Computed values

formula, space group, system, method, remark, result
cubic NaDyPd₆O₈, "Pm-3, No. 200", -, r²SCAN, -, real dielectric function ε1(633 nm) 0.83; imaginary permittivity ε″ at 633 nm 13
cubic HfNbN₂, "Fd-3m, No. 227", -, PBEsol, -, mass per unit volume 11.33 g/cm³; decomposition energy (negative if stable) 71 meV/atom; electronic DOS g(EF) 0.39 per eV per atom
triclinic Li₃MnAl₂O₆, "P-1, No. 2", -, r2SCAN+U, -, number of 3d electrons per manganese atom in filled states 4.9; VBM-referenced center of mass of the occupied Mn 3d partial DOS -3.11 eV; number of 3p electrons per aluminum atom in filled states 0.7; VBM-referenced center of mass of the occupied Al 3p partial DOS -4.00 eV; number of 2p electrons per oxygen atom in filled states 5.2; VBM-referenced center of mass of the occupied O 2p partial DOS -2.83 eV
La4SnBiO, Cmcm, -, r2SCAN+rVV10, -, net magnetization 0.12 T; spin polarisation at the Fermi level 29 %
amorphous Si₀.₉Al₀.₁N₁.₃ on top of GaN, -, -, r²SCAN, a learned potential made the glass, density of the insulating layer 2.79 g/cm³; optical permittivity of the dielectric 3.90
orthorhombic Rb₂ReO₂F₄, "Cmc2₁, No. 36", -, r²SCAN, -, ΔE_hull 0.0 meV/atom; cohesive energy 4.58 eV atom⁻¹; mass per unit volume 5.12 g/cm³; heat of formation with spin-orbit effects included -2.546 eV atom⁻¹
monoclinic Ga₅P₂As₂Sb, "C2, No. 5", -, PBEsol, doubtful, mean electronic dielectric constant ε∞ 13.85; long-wavelength refractive index n∞ averaged over polarisation directions 3.722
TiMnRuAl, F-43m, spins parallel, r²SCAN, -, maximum spin magnetic moment on a single atom 2.638 μ_B
monoclinic NiCu₅, "C2/m, No. 12", -, r²SCAN, -, atomic volume 11.2 Å³ per atom
YSi0.75Co0.25, Cmcm, random alloy, r²SCAN, -, enthalpy of formation -0.68 eV atom⁻¹
TmCoO3, Pnma, (121) surface, r2SCAN+rVV10, 4f levels left out, surface EA (semi-local DFT) 5.11 eV; surface ionisation potential from a semi-local functional 6.25 eV
monoclinic Cs₂YPuS₄, "P2/m, No. 10", -, r2SCAN+rVV10, -, absolute local spin moment on Pu including SOC 4.54 μ_B; total ms (with SOC) 4.84 μB per formula unit
triclinic Li₈NbO₆, "P-1, No. 2", -, r²SCAN, -, average Bader charge of Li 0.88 e; average Bader charge of Nb 2.39 e; average Bader charge of O -1.57 e
chalcopyrite AgInSe2, I-42d, "(110) surface, 10.7 Å film", PBEsol, -, specific surface energy 0.33 J/m^2
rhombohedral V₂S₃ (vanadium(III) sulfide), "R-3c, No. 167", -, GAM, -, atomic volume 16.1 Å³ per atom
monoclinic In₆AlAs₂Bi₅, "Cm, No. 8", -, PBEsol, -, "near-Fermi-level density of states (DOS, window half-width ≈ 0.4 eV) 0.096 states/eV per atom"
orthorhombic TaIrB, "Pmma, No. 51", -, r²SCAN, -, plasma energy 3.08 eV; root-mean-square Fermi velocity 3.52 ×10⁵ m/s; ρλ 21.7 ×10⁻¹⁶ Ω m²; lowest free-carrier plasma energy 1.73 eV; largest principal plasma frequency 4.48 eV; product of resistivity and electron mean free path along the most favourable axis 12.1 ×10⁻¹⁶ Ω m²
W, Im-3m, -2.25% uniaxial strain along [111], SCAN+rVV10, -, "near-Fermi-level density of states (DOS, window half-width ≈ 0.2 eV) 0.420 states/eV per atom; ⟨vF⟩ 8.770 10⁵ m/s; uniaxial stress (+ tensile, − compressive) -9.975 GPa"
tetragonal LaRh₂P₂, "P4/nmm, No. 129", -, r²SCAN, -, resistivity ρ at 300 K 57.0 micro-ohm cm
amorphous Al2O3/P2O5-doped SiO2 (5.5 mol% Al2O3 and 4.4 mol% P2O5), -, -, r2SCAN+rVV10, a learned potential made the glass; this method failed its lab check; its conductivities tend to be low, κAF(300 K) 0.942 W/m·K; thermal diffusivity coefficient at 300 K 0.556 mm²/s
monoclinic Tl₂PbIn₂Cl₆, "C2/m, No. 12", -, r2SCAN+rVV10, -, average Bader charge of Tl 0.74 e; average Bader charge of Pb 1.32 e; average Bader charge of In 0.77 e; average Bader charge of Cl -0.72 e
monoclinic Li₂Ni₃O₆, "C2/m, No. 12", -, r²SCAN, -, modulus of rigidity (G) 64 GPa; elastic modulus 161 GPa
orthorhombic Cs₅SbO, "Immm, No. 71", -, r2SCAN+rVV10, -, energy separation between the two highest valence bands 0.15 eV
trigonal SrMg₂Sb₂ (0001)/tetragonal Bi₂O₂Se (103), -, -, r2SCAN+rVV10, -, work of separation 0.892 J/m^2; smallest cross-interface atomic separation 1.97 Å
monoclinic FrSc(CO₃)₂, "C2/c, No. 15", -, r²SCAN, -, average Bader charge of Fr 0.93 e; average Bader charge of Sc 2.22 e; average Bader charge of C 2.38 e; average Bader charge of O -1.32 e
monoclinic Na₄CoTeO₆, "P2/c, No. 13", -, r2SCAN+U, -, average Bader charge of Na 0.87 e; average Bader charge of Co 1.36 e; average Bader charge of Te 3.32 e; average Bader charge of O -1.36 e
monoclinic MnPdO₄, "C2/m, No. 12", -, r2SCAN+U+rVV10, -, depth of the monolayer conduction band minimum below the vacuum level 6.32 eV; monolayer thickness excluding van der Waals radii 1.97 Å; interlayer spacing in the crystal 4.32 Å; shortest interlayer contact 2.88 Å
RbKCd2As2, C2/m, -, HSE12, -, calculated band gap 0.62 eV
tetragonal Ca₂Zn₄GaSi₃, "P-4m2, No. 115", -, r²SCAN, -, atomic volume 18.0 Å³ per atom
BaSrTe2, P4/mmm, at 600 K, r2SCAN+rVV10, -, third-order force as a percentage of the second-order force for classical thermal displacements 28; 4ph percentage of the scattering rate of heat-carrying modes 25; coherence contribution to lattice thermal conductivity in percent 4
orthorhombic Ba₂In₂Si₃O₁₀S, "Pca2₁, No. 29", -, r²SCAN, -, average Bader volume of Ba 24.8 Å^3; average Bader volume of In 12.6 Å^3; average Bader volume of Si 2.8 Å^3; average Bader volume of O 16.1 Å^3; average Bader volume of S 26.3 Å^3
tetragonal Ba₂In₇Ge, "P-4m2, No. 115", -, r²SCAN, -, Ge quadrupolar coupling magnitude 47.0 MHz; highest Ge NQR frequency 7.83 MHz